Simulation summary

| formula | space group | system | method | remark | result |
|---|---|---|---|---|---|
| SrTe3 | P-421m | - | r²SCAN+rVV10 shifted to the HSE06 gap | - | refractive index perpendicular to the c axis at 589 nm 4.86; refractive index for 589 nm light polarised parallel to the c-axis 6.07 |
| B19 MoPt | - | under biaxial strain of -1.6% in the (010) plane | DFT (r2SCAN) | - | minimum optical phonon frequency ω_min at the Γ point (imaginary modes negative) 96.82 cm-1 |
| V3Ru2Rh | P4/mmm | 99Ru Mössbauer spectrum | DFT (r2SCAN) | - | isomer shift (IS) at the Ru site relative to Ru metal 0.07 mm/s; nuclear quadrupole coupling constant of ruthenium 0.02 mm/s; electric field gradient Vzz at Ru 0.29 ×10²¹ V/m²; ηQ(Ru) 0.00 |
| BaZr2O5 | C2/m | - | hybrid DFT (HSE06) | - | high-frequency dielectric constant ε∞ 3.88; index of refraction 1.97; birefringence magnitude 0.030; below-bandgap Fresnel reflectance 0.107; high-frequency polarizability α∞ 14.3 Å³ per formula unit |
| FeCoGa (101) surface | I4mm | Fe-terminated, with Ga beneath and, on the other side, Co-terminated, with Ga beneath | DFT (r2SCAN) | - | average surface energy 1.95 J/m²; average of the principal surface stresses (mean of both faces, tension positive) 1.2 N/m |
| Al4(P2S6)3 | C2 | interstitial H, in the growth that favours it most | r²SCAN+rVV10 with HSE06 band edges | - | defect formation enthalpy with the Fermi energy at midgap 1.30 eV |
| WMoSe3S | P3m1 | - | r²SCAN+rVV10 | - | bulk modulus B0 53 GPa |
| AgHgZnInSeS3 | P222_1 | - | DFT (r2SCAN) | - | total magnetic moment per atom 0.0 μB per atom |
| Zr2TiNi3PdAs4 | Pm | - | r²SCAN + spin-orbit coupling | The undoped crystal's own electrons and holes change the coefficient by 10 μV/K or more up to 10²⁰ per cm³ at 300 K, up to 10²¹ at 600 K and up to 10²¹ at 900 K, and the second set's often at heavier doping and lower temperature too. Those values, of which some even have their sign reversed, hang on the overlap, and on giving electrons and holes the same relaxation time. r2SCAN can close a real gap. HSE06 gives these bands no gap | σ/τ (undoped, 300 K) 16 ×10¹⁸ per Ω m s; σ/τ (undoped, 600 K) 20 ×10¹⁸ per Ω m s; σ/τ (undoped, 900 K) 25 ×10¹⁸ per Ω m s |
| In5As3S3 | Pmm2 | mobile electrons | HSE06 + spin-orbit coupling | - | maximum S²σ/τ at room temperature 1.4 ×10¹⁰ W/(m K² s); maximum S²σ/τ at 600 K 3.7 ×10¹⁰ W/(m K² s); maximum S²σ/τ at 900 K 6.7 ×10¹⁰ W/(m K² s) |
| Sc9HfAl2 | P4/mmm | - | DFT (r2SCAN) | - | volume scaling exponent of the magnetic moment 2.60; K 64.6 GPa |
| Fr2CaZnI6 | P-3m1 | - | DFT-PBEsol | - | bulk modulus B0 12 GPa |
| SrAl12O19 (10-13) surface | P6_3/mmc | terminated by half a plane of O, with SrAl, O, Al, 2 O, 2 Al (out of 3 Al) and Al2O2 beneath, from the bulk band edges | hybrid DFT (HSE06) | - | CBM depth below vacuum 0.2 eV |
| MgCo2Al | P4/mmm | - | DFT (r2SCAN) | - | plasma frequency 3.73 eV; root-mean-square Fermi velocity 3.93 ×10⁵ m/s; ρ·λ 15.4 ×10⁻¹⁶ Ω m²; smallest principal plasma frequency 3.47 eV; ωp,max 3.85 eV; product of bulk resistivity and mean free path (ρ0λ) along the optimal axis 14.0 ×10⁻¹⁶ Ω m² |
| Ba3InRhO6 | R-3c | at 600 K | DFT (r2SCAN) | - | lattice thermal conductivity along the a axis 2.4 W m⁻¹ K⁻¹; lattice thermal conductivity along the b axis 2.4 W m⁻¹ K⁻¹; c-axis lattice thermal conductivity 4.1 W m⁻¹ K⁻¹ |
| YPt8P2 | C2/m | (20-1) surface | DFT (r2SCAN) | - | specific surface energy 1.3 J/m² |
| Sr2LaBiO6 | R-3 | - | DFT (r2SCAN) | - | Sr root mean square displacement (1D RMSD) at 298 K 0.105 Å; La root mean square displacement (1D RMSD) at 298 K 0.076 Å; Bi root mean square displacement (1D RMSD) at 298 K 0.063 Å; O root mean square displacement (1D RMSD) at 298 K 0.115 Å |
| BaAg2SnS4 | I222 | - | DFT (r2SCAN) | - | dE_g/dT due to thermal expansion at room temperature 0.07 meV/K; band gap shift due to zero-point lattice expansion 0.00 meV; implicit (lattice dilation) shift of Eg at room temperature from its static-lattice value 19 meV |
| C6H4Br2ClN | P2_1/c | - | r²SCAN+rVV10 | - | electric field gradient Vzz at N -8.61 ×10²¹ V/m²; ηQ(N) 0.29; modulus of the nitrogen nuclear quadrupole coupling e²Qq/h 4.26 MHz; position of the highest-frequency peak in the nitrogen NQR spectrum 3.50 MHz; electric field gradient Vzz at Cl 35.3 ×10²¹ V/m²; ηQ(Cl) 0.11 |
| BaSrMo2O6 (110) surface | Fm-3m | - | DFT (r2SCAN) | - | specific surface energy 1.4 J/m² |
| MgY3S | Pm-3m | - | DFT-PBEsol | - | E_f -0.8 eV atom⁻¹ |
| InTe | Fm-3m | -2.4% biaxial strain in the (111) plane | DFT (r2SCAN) | - | minimum optical phonon frequency ω_min at the Γ point (imaginary modes negative) 84.85 cm-1 |
| VxMn1−xO2 (x = 0.5) | Pnma | substitutionally disordered alloy | hybrid DFT (HSE06) | - | calculated band gap 1.9 eV |
| Sr2Pd3AlSn4 | P-4m2 | - | DFT (r2SCAN) | - | modulus of the aluminum nuclear quadrupole coupling e²Qq/h 4.38 MHz; position of the highest-frequency peak in the aluminum NQR spectrum 1.31 MHz |